DFT results

r²SCAN gives GaZr3(110) surface (space group P42/n) an E_ad of F using r²SCAN of -2.80 eV.